[HSEsol] WI2Cl4 (P-1, No. 2): unit cell volume = 216.0 Å³, number of formula units Z = 1
[HISS] Cu2HgSnS2Se2 (C2, No. 5): unit cell volume (Z = 2) = 365.3 Å³
[vdW-DF-C09] Ga2AlSbAs2 (P3m1): unit cell volume = 153.1 Å³, number of atoms in the cell = 6, volume per atom = 25.52 Å³
[DFT-PBE] SrRuO3 (C2/m, No. 12): unit cell volume (30 atoms) = 394.3 Å³, volume per atom = 13.14 Å³
[DFT-HSE06] CsLuS2 (R-3m, No. 166): unit cell volume (hexagonal axes) = 335.9 Å³, number of formula units Z = 3
[DFT-r2SCAN] Ta2Be2C3 (P63/mmc, No. 194): unit cell volume (14 atoms) = 131.3 Å³
[r²SCAN+rVV10] zircon-type LuPO4 (I41/amd): unit cell volume = 272.4 Å³, number of atoms in the cell = 24, volume per atom = 11.35 Å³
[DFT-r2SCAN] V2Ru3Zn (P4/mmm, No. 123): unit cell volume (Z = 1) = 80.16 Å³
[SevenNet-l3i5 (machine-learned potential)] ZrRhAg2 (I4/mmm): unit cell volume (8 atoms) = 142.5 Å³, volume per atom = 17.82 Å³
[PET-OMat-S (machine-learned potential)] FeCoNi6 (R-3m, No. 166): unit cell volume (hexagonal axes) = 264.4 Å³, number of formula units Z = 3
[MACE-MPA-0+D3(BJ) (machine-learned potential)] In3GaN4 (P-43m, No. 215): unit cell volume = 116.7 Å³, number of formula units Z = 1, volume per atom = 14.58 Å³
[PET-MAD-S 1.6 (machine-learned potential)] Na3ZnF6 (C2/m): unit cell volume (20 atoms) = 249.7 Å³
[SevenNet-l3i5 (machine-learned potential)] GeTiO4 (F-43m, No. 216): unit cell volume = 556.0 Å³, number of formula units Z = 4, volume per atom = 23.17 Å³
[SevenNet-0 (machine-learned potential)] AuTaO4 (P2/c, No. 13): unit cell volume (12 atoms) = 163.9 Å³
[r²SCAN+rVV10] LaYAg2Te4 (P-3m1, No. 164): unit cell volume = 236.7 Å³, number of atoms in the cell = 8
[DFT-r2SCAN] AgBiHf2O6 (Pmc21, No. 26): unit cell volume (20 atoms) = 262.0 Å³, volume per atom = 13.10 Å³